Calculated properties

According to HSE06+BSE, SrB$_{2}$PtO$_{6}$ in #148 (+3% biaxial strain in the (11-20) plane, other dimensions held) has a lowest optically allowed excitonic transition energy of 3.366 eV.
At the HSE06+BSE level, BaNiO3 in P6_3mc (+1% (10-10) biaxial strain) shows a lowest optically allowed excitonic transition energy of 2.681 eV.